{"formula": "Mg4Ir2GeSi", "sg": "P-6m2", "xc": "DFT (r2SCAN)", "hull distance [meV atom⁻¹]": 5, "atomization energy per atom [eV atom⁻¹]": 4.28, "density of states at the Fermi energy [per eV per atom]": 0.22, "unenhanced Sommerfeld coefficient γ [mJ/(mol K²)]": 4.08, "crystallographic density Dx [g/cm^3]": 7.14, "formation energy per atom including spin-orbit coupling [eV atom⁻¹]": -0.568}
{"formula": "Ta2VMn3", "sg": "P4/mmm", "xc": "DFT (r2SCAN)", "hull distance [meV atom⁻¹]": 68, "atomization energy per atom [eV atom⁻¹]": 5.14, "density of states at the Fermi energy [per eV per atom]": 0.24, "unenhanced Sommerfeld coefficient γ [mJ/(mol K²)]": 3.36, "crystallographic density Dx [g/cm^3]": 11.99, "formation energy per atom including spin-orbit coupling [eV atom⁻¹]": -0.106}
{"formula": "Sc2MgPd3", "sg": "P4/mmm", "xc": "DFT (r2SCAN)", "hull distance [meV atom⁻¹]": 0.0, "atomization energy per atom [eV atom⁻¹]": 4.54, "density of states at the Fermi energy [per eV per atom]": 0.48, "unenhanced Sommerfeld coefficient γ [mJ/(mol K²)]": 6.84, "crystallographic density Dx [g/cm^3]": 6.97}
{"formula": "Ta2MoB6", "sg": "P6/mmm", "xc": "DFT (r2SCAN)", "hull distance [meV atom⁻¹]": 107, "atomization energy per atom [eV atom⁻¹]": 7.07, "density of states at the Fermi energy [per eV per atom]": 0.32, "unenhanced Sommerfeld coefficient γ [mJ/(mol K²)]": 6.66, "crystallographic density Dx [g/cm^3]": 10.7, "formation energy per atom including spin-orbit coupling [eV atom⁻¹]": -0.547}
{"formula": "Mg2AuGa", "sg": "P2_1/m", "xc": "DFT (r2SCAN)", "hull distance [meV atom⁻¹]": 6, "atomization energy per atom [eV atom⁻¹]": 2.82, "density of states at the Fermi energy [per eV per atom]": 0.34, "unenhanced Sommerfeld coefficient γ [mJ/(mol K²)]": 3.16, "crystallographic density Dx [g/cm^3]": 7.06, "formation energy per atom including spin-orbit coupling [eV atom⁻¹]": -0.414}
{"formula": "La4Ge2N", "sg": "P21/m", "xc": "DFT (r2SCAN)", "hull distance [meV atom⁻¹]": 50, "atomization energy per atom [eV atom⁻¹]": 5.08, "density of states at the Fermi energy [per eV per atom]": 0.18, "unenhanced Sommerfeld coefficient γ [mJ/(mol K²)]": 3.01, "crystallographic density Dx [g/cm^3]": 5.80}
{"formula": "YMgZnAl", "sg": "F-43m", "xc": "DFT (r2SCAN)", "hull distance [meV atom⁻¹]": 108, "atomization energy per atom [eV atom⁻¹]": 3.01, "density of states at the Fermi energy [per eV per atom]": 0.23, "unenhanced Sommerfeld coefficient γ [mJ/(mol K²)]": 2.16, "crystallographic density Dx [g/cm^3]": 4.19}
{"formula": "Pd12PtCu6", "sg": "R-3", "xc": "DFT (r2SCAN)", "hull distance [meV atom⁻¹]": 19, "atomization energy per atom [eV atom⁻¹]": 4.19, "density of states at the Fermi energy [per eV per atom]": 1.17, "unenhanced Sommerfeld coefficient γ [mJ/(mol K²)]": 52.2, "crystallographic density Dx [g/cm^3]": 11.61, "formation energy per atom including spin-orbit coupling [eV atom⁻¹]": -0.069}
{"formula": "Cu5ZnGe", "sg": "Cmmm", "xc": "DFT (r2SCAN)", "hull distance [meV atom⁻¹]": 98, "atomization energy per atom [eV atom⁻¹]": 3.49, "density of states at the Fermi energy [per eV per atom]": 0.27, "unenhanced Sommerfeld coefficient γ [mJ/(mol K²)]": 4.41, "crystallographic density Dx [g/cm^3]": 8.18}
{"formula": "ScZr2Ti3N6", "sg": "C2/m", "xc": "DFT (r2SCAN)", "hull distance [meV atom⁻¹]": 48, "atomization energy per atom [eV atom⁻¹]": 6.80, "density of states at the Fermi energy [per eV per atom]": 0.36, "unenhanced Sommerfeld coefficient γ [mJ/(mol K²)]": 10.2, "crystallographic density Dx [g/cm^3]": 5.92}
{"formula": "Ba2CuAuO4", "sg": "P4/mmm", "xc": "DFT (r2SCAN)", "hull distance [meV atom⁻¹]": 34, "atomization energy per atom [eV atom⁻¹]": 4.60, "density of states at the Fermi energy [per eV per atom]": 0.50, "unenhanced Sommerfeld coefficient γ [mJ/(mol K²)]": 9.36, "crystallographic density Dx [g/cm^3]": 7.38, "formation energy per atom including spin-orbit coupling [eV atom⁻¹]": -1.758}
{"formula": "La5In4Sn", "sg": "P4/mmm", "xc": "DFT (r2SCAN)", "hull distance [meV atom⁻¹]": 63, "atomization energy per atom [eV atom⁻¹]": 3.92, "density of states at the Fermi energy [per eV per atom]": 0.68, "unenhanced Sommerfeld coefficient γ [mJ/(mol K²)]": 16.1, "crystallographic density Dx [g/cm^3]": 6.82, "formation energy per atom including spin-orbit coupling [eV atom⁻¹]": -0.669}
{"formula": "Sc4Ir2PdZn", "sg": "R-3m", "xc": "DFT (r2SCAN)", "hull distance [meV atom⁻¹]": 4, "atomization energy per atom [eV atom⁻¹]": 5.40, "density of states at the Fermi energy [per eV per atom]": 0.56, "unenhanced Sommerfeld coefficient γ [mJ/(mol K²)]": 10.64, "crystallographic density Dx [g/cm^3]": 8.86, "formation energy per atom including spin-orbit coupling [eV atom⁻¹]": -0.904}
{"formula": "Sc5TaRu6", "sg": "Cmmm", "xc": "DFT (r2SCAN)", "hull distance [meV atom⁻¹]": 0.0, "atomization energy per atom [eV atom⁻¹]": 6.12, "density of states at the Fermi energy [per eV per atom]": 0.57, "unenhanced Sommerfeld coefficient γ [mJ/(mol K²)]": 16.2, "crystallographic density Dx [g/cm^3]": 8.68, "formation energy per atom including spin-orbit coupling [eV atom⁻¹]": -0.630}
{"formula": "La6As2TeSe3", "sg": "C2/m", "xc": "r2SCAN+rVV10", "hull distance [meV atom⁻¹]": 17, "atomization energy per atom [eV atom⁻¹]": 5.59, "density of states at the Fermi energy [per eV per atom]": 0.42, "unenhanced Sommerfeld coefficient γ [mJ/(mol K²)]": 12.0, "crystallographic density Dx [g/cm^3]": 6.33, "formation energy per atom including spin-orbit coupling [eV atom⁻¹]": -2.084}
{"formula": "Ag4Au", "sg": "C2/m", "xc": "DFT (r2SCAN)", "hull distance [meV atom⁻¹]": 8, "atomization energy per atom [eV atom⁻¹]": 3.02, "density of states at the Fermi energy [per eV per atom]": 0.25, "unenhanced Sommerfeld coefficient γ [mJ/(mol K²)]": 2.90, "crystallographic density Dx [g/cm^3]": 12.05, "formation energy per atom including spin-orbit coupling [eV atom⁻¹]": -0.039}